First-principles data

When Co4ScZn [F-43m, #216] is calculated with MS-B86bl, the cell volume V is 308.4 Å³ and the number of formula units Z is 4.